formula & space group & case & method & result \\
\hline
NiLiO$_2$ & C2/m & - & r²SCAN+U & vibrational entropy (50 K) 1.2 J/(mol K); vibrational entropy (100 K) 8.4 J/(mol K); vibrational entropy (200 K) 34.4 J/(mol K); vibrational entropy (298 K) 60.8 J/(mol K); vibrational entropy (600 K) 120.0 J/(mol K); vibrational entropy (1000 K) 168.8 J/(mol K) \\
Ni$_3$N & P6$_3$22 & - & PBEsol+DMFT & electronic heat capacity coefficient γ 8.020 mJ/(mol K²) \\
PtIrKGe$_2$ & I$\bar{4}$m2 & - & r²SCAN & energy above hull 0.0 meV/atom; cohesive energy 4.74 eV/atom; states at Fermi level 0.21 per eV per atom; unenhanced Sommerfeld coefficient 2.50 mJ/(mol K²); density 8.50 g/cm³; formation energy with spin-orbit coupling -0.433 eV/atom \\
Fe$_{15}$Mn$_2$Sm$_2$ & R$\bar{3}$m & - & r²SCAN & energy above hull 63 meV/atom; states at Fermi level 0.80 per eV per atom; unenhanced Sommerfeld coefficient 35.9 mJ/(mol K²); density 7.68 g/cm³; net moment without 4f moments 44.80 μB per formula unit \\
Ir$_5$FeNb$_2$ & Amm2 & - & r²SCAN & energy above hull 38 meV/atom; cohesive energy 7.19 eV/atom; states at Fermi level 0.59 per eV per atom; unenhanced Sommerfeld coefficient 11.12 mJ/(mol K²); density 17.04 g/cm³; formation energy with spin-orbit coupling -0.547 eV/atom \\
NbHf$_2$S$_3$Te$_3$ & P3m1 & -3% (0001) biaxial strain & PBEsol+DMFT & electronic heat capacity coefficient γ 13.392 mJ/(mol K²) \\
InAlPSb & P-4m2 & - & r²SCAN & lowest optical phonon at the zone centre (negative if imaginary) 49.74 cm⁻¹; mean linear thermal expansion coefficient at 300 K 4.964 10⁻⁶/K; mean Grüneisen parameter at 300 K 0.662; heat capacity at constant pressure at 300 K 91.12 J/(mol K); entropy at 298.15 K 128.48 J/(mol K) \\
AgCo$_3$ & P$\bar{6}$m2 & - & PBEsol+DMFT & electronic heat capacity coefficient γ 68.36 mJ/(mol K²) \\
Ga$_4$RhSc & Cmcm & - & r²SCAN & energy above hull 73 meV/atom; cohesive energy 4.06 eV/atom; states at Fermi level 0.29 per eV per atom; unenhanced Sommerfeld coefficient 4.14 mJ/(mol K²); density 7.05 g/cm³ \\
NiZr$_2$SbP & P6$_3$/mmc & +2.4% (0001) biaxial strain & PBEsol+DMFT & electronic heat capacity coefficient γ 4.575 mJ/(mol K²) \\
AuBe$_4$Cu$_9$Si$_4$B$_2$S$_{20}$ & I$\bar{4}$ & element: Au & r²SCAN, harmonic & ratio of the lowest phonon gap's upper edge to its lower (1 if there is no gap) by r2SCAN 1.09; zero-point energy by r2SCAN 53.9 meV per atom; vibrational entropy at 298 K by r2SCAN 972 J/(mol K); mean frequency of Au's vibrations by r2SCAN 49 cm⁻¹; mean force constant of Au by r2SCAN 57 N/m; root-mean-square displacement of Au along one axis at 0 K by r2SCAN 0.0481 Å \\
cubic Laves phase Co$_2$Yb & - & - & r²SCAN & isochoric heat capacity (50 K) 26.7 J/(mol K); isochoric heat capacity (100 K) 52.8 J/(mol K); isochoric heat capacity (200 K) 68.1 J/(mol K); isochoric heat capacity (298 K) 71.7 J/(mol K); isochoric heat capacity (600 K) 74.1 J/(mol K); isochoric heat capacity (1000 K) 74.4 J/(mol K) \\
CaYNi10 & Pmmm & - & r²SCAN & energy above hull 0.0 meV/atom; cohesive energy 4.58 eV/atom; states at Fermi level 0.76 per eV per atom; unenhanced Sommerfeld coefficient 21.5 mJ/(mol K²); density 7.44 g/cm³ \\
AgCu$_4$Ti & F$\bar{4}$3m & - & r²SCAN & energy above hull 42 meV/atom; cohesive energy 3.89 eV/atom; states at Fermi level 0.82 per eV per atom; unenhanced Sommerfeld coefficient 11.64 mJ/(mol K²); density 8.62 g/cm³ \\
Ba$_4$LiSb$_3$O$_{12}$ & Im$\bar{3}$m & - & r²SCAN & vibrational entropy (50 K) 38 J/(mol K); vibrational entropy (100 K) 136 J/(mol K); vibrational entropy (200 K) 328 J/(mol K); vibrational entropy (298 K) 478 J/(mol K); vibrational entropy (600 K) 788 J/(mol K); vibrational entropy (1000 K) 1034 J/(mol K) \\
SnPtEu & Pnma & - & r²SCAN & energy above hull 0.0 meV/atom; cohesive energy 4.73 eV/atom; states at Fermi level 0.69 per eV per atom; unenhanced Sommerfeld coefficient 4.86 mJ/(mol K²); density 11.05 g/cm³; formation energy with spin-orbit coupling -1.009 eV/atom \\
NiCu$_2$O$_3$ & I4/mmm & - & r²SCAN, harmonic & ratio of the lowest phonon gap's upper edge to its lower (1 if there is no gap) by r2SCAN 1; zero-point energy by r2SCAN 51.4 meV per atom; vibrational entropy at 298 K by r2SCAN 139.2 J/(mol K); harmonic heat capacity per volume at 298 K by r2SCAN 3.685 MJ/(m³·K) \\
TaPtGa & F-43m & - & PBEsol & lowest optical phonon at the zone centre (negative if imaginary) 174.5 cm⁻¹; mean linear thermal expansion coefficient at 300 K 5.937 10⁻⁶/K; mean Grüneisen parameter at 300 K 1.585; heat capacity at constant pressure at 300 K 71.61 J/(mol K); entropy at 298.15 K 101.19 J/(mol K); birefringence (extraordinary less ordinary index) 0.000 \\
Ni$_3$V & P6$_3$/mmc & fixed VCu$_3$ cell & PBEsol+DMFT & electronic heat capacity coefficient γ 20.168 mJ/(mol K²) \\
MAX-phase GaV$_2$C & - & - & r²SCAN & isochoric heat capacity (50 K) 10.0 J/(mol K); isochoric heat capacity (100 K) 34.0 J/(mol K); isochoric heat capacity (200 K) 63.6 J/(mol K); isochoric heat capacity (298 K) 77.6 J/(mol K); isochoric heat capacity (600 K) 92.8 J/(mol K); isochoric heat capacity (1000 K) 97.2 J/(mol K) \\
MnSmCsSe$_3$ & Cmcm & - & r²SCAN+rVV10 & isochoric heat capacity (50 K) 68.4 J/(mol K); isochoric heat capacity (100 K) 114.0 J/(mol K); isochoric heat capacity (200 K) 138.6 J/(mol K); isochoric heat capacity (298 K) 144.6 J/(mol K); isochoric heat capacity (600 K) 148.2 J/(mol K); isochoric heat capacity (1000 K) 149.4 J/(mol K) \\
NiIn with 2 of 12 Ni atoms replaced by Zn and 1 of 12 In atoms by Sb & - & - & r²SCAN & volume change on forming from the elements -7.49 %; heat of formation -0.210 eV/atom; energy above competing phases 0.020 eV/atom \\
CaScPt2Zn & I-4m2 & - & r²SCAN & energy above hull 68 meV/atom; cohesive energy 4.77 eV/atom; states at Fermi level 0.41 per eV per atom; unenhanced Sommerfeld coefficient 4.85 mJ/(mol K²); density 8.91 g/cm³; formation energy with spin-orbit coupling -0.952 eV/atom \\
Al$_6$MnTa$_6$ & R$\bar{3}$m & - & r²SCAN & energy above hull 8 meV/atom; cohesive energy 5.91 eV/atom; states at Fermi level 0.37 per eV per atom; unenhanced Sommerfeld coefficient 11.2 mJ/(mol K²); density 10.46 g/cm³; formation energy with spin-orbit coupling -0.336 eV/atom \\
Co$_6$Ti$_2$B & Fm$\bar{3}$m & (111) surface plane, t$_{film}$ = 12.5 Å & PBEsol+DMFT & electronic heat capacity coefficient γ 40.779 mJ/(mol K²) \\
La5CoAg & C2/c & - & r²SCAN & energy above hull 82 meV/atom; cohesive energy 3.92 eV/atom; states at Fermi level 0.89 per eV per atom; unenhanced Sommerfeld coefficient 14.70 mJ/(mol K²); density 6.71 g/cm³ \\
FeYb$_2$S$_4$ & Fd$\bar{3}$m & - & r²SCAN & energy above hull 46 meV/atom; cohesive energy 4.56 eV/atom; states at Fermi level 1.01 per eV per atom; unenhanced Sommerfeld coefficient 16.59 mJ/(mol K²); density 5.53 g/cm³; formation energy with spin-orbit coupling -1.642 eV/atom \\
YCrOTe2 & C2/m & - & r²SCAN & isochoric heat capacity (50 K) 40.0 J/(mol K); isochoric heat capacity (100 K) 75.5 J/(mol K); isochoric heat capacity (200 K) 104.5 J/(mol K); isochoric heat capacity (298 K) 114.0 J/(mol K); isochoric heat capacity (600 K) 122.0 J/(mol K); isochoric heat capacity (1000 K) 123.5 J/(mol K) \\
Ga$_5$Ir$_3$Sc$_2$ & Cmc2$_1$ & - & r²SCAN & energy above hull 50 meV/atom; cohesive energy 5.08 eV/atom; states at Fermi level 0.43 per eV per atom; unenhanced Sommerfeld coefficient 10.2 mJ/(mol K²); density 10.15 g/cm³; formation energy with spin-orbit coupling -0.707 eV/atom \\
SmRbP$_4$O$_{12}$ & C2/c & - & r²SCAN & isochoric heat capacity (50 K) 59 J/(mol K); isochoric heat capacity (100 K) 131 J/(mol K); isochoric heat capacity (200 K) 229 J/(mol K); isochoric heat capacity (298 K) 290 J/(mol K); isochoric heat capacity (600 K) 383 J/(mol K); isochoric heat capacity (1000 K) 421 J/(mol K) \\
NaCuO2 & C2/m & - & r²SCAN+U, harmonic, at constant volume & harmonic heat capacity at 298 K by r2SCAN+U 77.6 J/(mol K) \\
GaPt$_4$V$_5$ & P4/mmm & - & r²SCAN & energy above hull 39 meV/atom; cohesive energy 5.48 eV/atom; states at Fermi level 0.59 per eV per atom; unenhanced Sommerfeld coefficient 14.0 mJ/(mol K²); density 12.88 g/cm³; formation energy with spin-orbit coupling -0.583 eV/atom \\